PBEsol run on NaAgO (space group I4/mmm), input structure in space group I4/mmm finished: static dielectric constant = 7
PBE run on zinc telluride (ZnTe), -1% (110) biaxial strain (remark: doubtful) finished: static dielectric constant = 12; vs experimental value: unstrained ZnTe (F-43m): static permittivity = 9.86 (298 K)
r2SCAN+rVV10 run on In3Te4Cl (space group Cm) finished: static dielectric constant = 12
HSE06 run on beryllium diphosphide (BeP2) (space group I41/amd) finished: static dielectric constant = 10
r²SCAN run on Ba3O2(O2) (space group Imm2) finished: static dielectric constant = 20
r2SCAN+rVV10 run on NaGeAsTe3 (space group P3m1) finished: static dielectric constant = 219
r²SCAN run on KTaF6 (space group P42/mcm) finished: static dielectric constant = 7
r²SCAN run on calcium tin oxide (CaSnO3) (space group Pnma) finished: static dielectric constant = 16; vs experimental value: static permittivity = 14 (ceramic)
r²SCAN run on Li2ZrF6 (space group P-31m) finished: static dielectric constant = 9
r2SCAN+rVV10 run on LaRhSe (space group F-43m) finished: static dielectric constant = 22
PBEsol run on ordered Sc0.5In0.5N (space group P4/mmm) (remark: doubtful) finished: static dielectric constant = 64
r²SCAN run on Na2HgSnS4 (space group I-42m) finished: static dielectric constant = 10
PBE run on matlockite-type BaFCl (space group P4/nmm), ε_biax = +2.4% in the (001) plane, all other strains zero finished: static dielectric constant = 12
r²SCAN run on LiSbS2 (space group C2/c) finished: static dielectric constant = 76
PBE run on ordered Cd0.5Zn0.5S (space group P3m1) (remark: doubtful) finished: static dielectric constant = 10
PBE run on ordered In0.2Sc0.8N (space group R-3m) finished: static dielectric constant = 54
r2SCAN+rVV10 run on NaSrAs (space group Pnma) finished: static dielectric constant = 15
PBE run on rh-indium sesquioxide, +2.4% (0001) biaxial strain (remark: doubtful) finished: static dielectric constant = 16
r²SCAN run on Li2YReO6 (space group R3) finished: static dielectric constant = 29
PBEsol run on ordered Ga0.5Al0.5N (space group P3m1) finished: static dielectric constant = 9
LDA run on lithium metahafnate (Li2HfO3) (space group C2/m), +2% (001) biaxial strain finished: static dielectric constant = 19
r²SCAN run on α-LiH2N finished: static dielectric constant = 6
r²SCAN run on MgBe2F6 (space group P1) finished: static dielectric constant = 4
PBEsol run on layered lithium cobaltate, +4.5% [0001] uniaxial strain, lateral dimensions fixed (remark: doubtful) finished: static dielectric constant = 19